SevenNet-0+D3(BJ) (machine-learned potential) gives Sr2TiSnO6 (I4/m, no. 87) a conventional cell volume of 254.4 Å³ and a number of formula units Z of 2.

PET-OMat-S (machine-learned potential) gives MnFe3 (Pm-3m, no. 221) a conventional cell volume (Z = 1) of 44.22 Å³.

WC predicts that AgPdGa (P-6m2, no. 187) has a conventional cell volume of 46.56 Å³, a number of formula units Z of 1 and a volume per atom of 15.52 Å³.

r2SCAN predicts that TbRh2Ge2 (I4/mmm, no. 139) has a conventional cell volume (Z = 2) of 174.2 Å³.

r2SCAN predicts that ZrTiMoN3 (I4mm, no. 107) has a conventional cell volume (Z = 2) of 128.1 Å³.

PBEsol gives ordered Sc0.8In0.2N (C2/m, no. 12) a conventional cell volume (20 atoms) of 229.5 Å³.

PET-OMAD-S (machine-learned potential) predicts that Ag2ZnGeSe4 (Pmn21) has a conventional cell volume (Z = 2) of 386.7 Å³ and a volume per atom of 24.17 Å³.

r²SCAN+rVV10 gives LiTe (Cmcm, no. 63) a conventional cell volume of 629.0 Å³ and a number of atoms in the cell of 24.